PrNi2 in Fd-3m | DFT-r2SCAN | states at the Fermi level: 0.43 per eV per atom